With GFN1-xTB (tight binding), we obtain for cubic diamond (C) ((001) biaxial strain, ε∥ = +2%, ε⊥ = 0) a calculated smallest direct gap of 5.472 eV. Experimentally, unstrained C (diamond, Fd-3m) has a smallest direct gap of 7.3 eV (298 K). Calculations on SrSn2P2 in R-3m with r2SCAN meta-GGA yield a volume of 26 Å³ per atom. Calculations on Na3PO4 in Pnma with HSE06, on the structure from r2SCAN yield an electronic permittivity in HSE06 of 2.25. Calculations on Rb3Ru2O8 in R-3m with r2SCAN meta-GGA yield a formation energy of -1.4 eV per atom. Calculations on YScB8 in P4/mbm with r2SCAN meta-GGA yield a volume of 10 Å³ per atom. With HSE06 hybrid DFT, we obtain for monoclinic YO(OH) a calculated least direct gap of 5.87 eV. With r2SCAN meta-GGA, we obtain for Li3IrPd2 in P-6m2 a resistivity at 300 K of 6 μΩ cm. With r2SCAN+rVV10, we obtain for BaAgSF in P4/nmm a density of 5.95 g/cm³, an energy above competing phases of -53 meV/atom and a cohesive energy of 4.64 eV/atom. With GGA-PBEsol, we obtain for diamond cubic Si in Fd-3m (at 6 GPa) a lattice constant a of 5.333 Å, a density of 2.459 g/cm³, a mean distance to the nearest neighbour of 2.309 Å, a shortest distance from Si to its first shell of neighbours of 2.309 Å, a longest distance from Si to its first shell of neighbours of 2.309 Å and a change in volume of -5.514 %. Measurements on Si (Fd-3m) at ambient pressure find a = 5.431 Å (crystalline). Measurements on Si (diamond type, Fd-3m) at ambient pressure find a density of 2.33 g/cm³. Calculations on ZrFe2Si2 in I4/mmm with r2SCAN meta-GGA yield a largest atomic moment of 2.56 μB, a magnetisation of 0.00 T, a size of the spin polarisation at Fermi level of 0.0 % and a lead of parallel spins over the best other order of -14 meV per magnetic atom. With MACE-MPA-0 (machine-learned potential), we obtain for AlB4N4P in R3m a volume of 8 Å³ per atom. Calculations on GdRu2P2 in I4/mmm with r2SCAN meta-GGA yield a formation energy of -1.1 eV per atom.